La5Pt2As [I4/mcm, tetragonal] | DFT-r2SCAN | calculated band gap including spin-orbit coupling 0.00 eV
ThGeS [I4/mmm, tetragonal] | DFT-HSE06 | calculated band gap including spin-orbit coupling 0.00 eV
Hf3Ti2Al3 [P6_3/mcm, hexagonal] | DFT-r2SCAN | calculated band gap including spin-orbit coupling 0.00 eV
TaSeS [R3m] | r²SCAN+rVV10 | calculated band gap including spin-orbit coupling 0.00 eV [measured: TaSeS (phase not stated): band gap = 0 eV (a metal, no gap)]
Sn2TaNbS4 [P-6m2] | DFT-HSE06 | calculated band gap including spin-orbit coupling 0.00 eV
Sr2InTeSe5 [Cmc2_1, orthorhombic] | DFT-HSE06 | calculated band gap including spin-orbit coupling 0.00 eV
PdSnSe [P213] | DFT-HSE06 | calculated band gap including spin-orbit coupling 0.00 eV
CdSeS (25.7% S) [F-43m, cubic], randomly mixed alloy | DFT-HSE06 | calculated band gap including spin-orbit coupling 1.55 eV | calculated band gap bowing parameter 0.18 eV
LaAuPb [P6_3/mmc, hexagonal] | DFT-HSE06 | calculated band gap including spin-orbit coupling 0.00 eV
Y2Ni4PtAs3 [P-4m2, tetragonal] | DFT-r2SCAN | calculated band gap including spin-orbit coupling 0.00 eV
Ba5NbTa3O15 [P-3m1], random alloy | DFT-HSE06 | calculated band gap including spin-orbit coupling 4.28 eV | calculated minimum direct band gap 4.38 eV | calculated band gap bowing parameter 0.64 eV | optical bowing coefficient including spin–orbit interaction 0.42 eV
CuAl(S0.75Se0.25)2 [I-42d, tetragonal], randomly mixed alloy | DFT-HSE06 | calculated band gap including spin-orbit coupling 2.89 eV | calculated band gap bowing parameter 0.23 eV
SrCaCd2Pb2 [P3m1] | DFT-HSE06 | calculated band gap including spin-orbit coupling 0.00 eV
Pd3PtAs8 [R-3, rhombohedral] | DFT-r2SCAN | calculated band gap including spin-orbit coupling 0.00 eV
Ca3HfTa3N8 [R-3m] | DFT-r2SCAN | calculated band gap including spin-orbit coupling 0.00 eV
Mg3Pt2Al [Fd-3m, cubic] | DFT-r2SCAN | calculated band gap including spin-orbit coupling 0.00 eV
Ta6NbPd [Cmmm, orthorhombic] | DFT-r2SCAN | calculated band gap including spin-orbit coupling 0.00 eV
In16Ga15Si2P31 [Pm, monoclinic] | r²SCANh | calculated band gap including spin-orbit coupling 0.66 eV | crystallographic density Dx 4.44 g cm⁻³ | energy above the convex hull of competing phases 53 meV atom⁻¹
Bi2Sb2Te3 [R-3m, rhombohedral] | DFT-HSE06 | calculated band gap including spin-orbit coupling 0.00 eV
iron distannide [Fddd, orthorhombic] | DFT-r2SCAN | calculated band gap including spin-orbit coupling 0.00 eV
MgSi0.25Ge0.75N2 [Pna2_1, orthorhombic], randomly mixed alloy | DFT-HSE06 | calculated band gap including spin-orbit coupling 4.54 eV | calculated band gap bowing parameter 0.33 eV
PbCeN [P4/nmm, tetragonal] | DFT-HSE06 | calculated band gap including spin-orbit coupling 0.00 eV
EuPb3 [Pm-3m, cubic] | DFT-r2SCAN | calculated band gap including spin-orbit coupling 0.00 eV
Ba8AuGe2 [C2/m, monoclinic] | DFT-r2SCAN | calculated band gap including spin-orbit coupling 0.00 eV